Calculated properties

[PET-OMat-S (machine-learned potential)] Ru₄LiGaGe₂ (space group P4/mmm, no. 123): conventional cell volume = 107.8 Å³, number of atoms in the cell = 8
[DFT (PBEsol)] Si₄C₃Ge (space group Pmm2, no. 25): conventional cell volume (Z = 1) = 97.93 Å³, volume per atom = 12.24 Å³
[vdW-DF3-opt2] ZnAl2O4 spinel (space group Fd-3m): cell volume V = 535.4 Å³, number of formula units Z = 8
[DFT (PBEsol)] In₈P₃NAs₄ (space group R3m, no. 160): unit-cell volume (hexagonal axes) = 1214 Å³, number of atoms in the cell = 48
[r2SCAN meta-GGA] CuIn₃ (space group P2₁/m, no. 11): cell volume V (Z = 2) = 172.5 Å³, volume per atom = 21.56 Å³
[r2SCAN meta-GGA] GaAl₃BAs₅ (space group R3m, no. 160): conventional cell volume (hexagonal axes) = 633.4 Å³, number of formula units Z = 3, volume per atom = 21.11 Å³
[WC] lithium aluminum telluride (space group P3m1, no. 156): volume of the conventional unit cell (Z = 1) = 106.6 Å³
[MACE-MPA-0 (machine-learned potential)] CdMgSSe (space group R3m, no. 160): volume of the conventional unit cell (hexagonal axes) = 640.4 Å³, number of formula units Z = 6
[r²SCAN+U+rVV10] Mn₃O₅ (space group C2/c, no. 15): cell volume V (32 atoms) = 323.8 Å³
[MACE-MPA-0 (machine-learned potential)] CaLa₂Ni₂ (space group Cmmm, no. 65): conventional cell volume (Z = 2) = 266.4 Å³
[r2SCAN meta-GGA] HfWN₂ (space group P6̄, no. 174): conventional cell volume = 138.1 Å³, number of formula units Z = 3
[HSE06 hybrid DFT] Ni₂CuAl₃ (space group Cmmm, no. 65): unit cell volume (Z = 2) = 146.3 Å³
[MS0] YO₂ (space group Amm2, no. 38): cell volume (12 atoms) = 153.9 Å³
[r²SCAN+U] Mn₂TiMoO₆ (space group P1, no. 1): unit cell volume = 113.0 Å³, number of atoms in the cell = 10, volume per atom = 11.30 Å³
[r2SCAN meta-GGA] YMnFeSi2 (space group I-4m2): unit cell volume (Z = 2) = 159.1 Å³
[optB86b-vdW] BiCuO₂ (space group P2₁/m, no. 11): volume of the unit cell = 129.8 Å³, number of formula units Z = 2
[r2SCAN meta-GGA] NbSiC₂ (space group P3m1, no. 156): unit cell volume (Z = 2) = 98.35 Å³
[PET-OMat-S (machine-learned potential)] w-boron nitride (space group P6₃mc, no. 186): cell volume (4 atoms) = 23.85 Å³, volume per atom = 5.964 Å³
[PET-OMat-S (machine-learned potential)] AgCuAu₂Sn₂ (space group Cmcm, no. 63): cell volume V (Z = 4) = 477.6 Å³
[SevenNet-0 (machine-learned potential)] AlGa₃TiO₈ (space group Cm, no. 8): unit cell volume (Z = 2) = 293.2 Å³
[PBE0] CaHfBr6 (space group P-31m): conventional cell volume (8 atoms) = 349.9 Å³
[rSCAN] CsRbCaF₄ (space group I4mm, no. 107): unit-cell volume (14 atoms) = 286.0 Å³
[r²SCANh] Cu₁₆Hg₇CdGe₈S₃₂ (space group Cm, no. 8): volume of the unit cell = 2541 Å³, number of atoms in the cell = 128
[TM] Fe3Al (space group Fm-3m): volume of the unit cell = 183.2 Å³, number of atoms in the cell = 16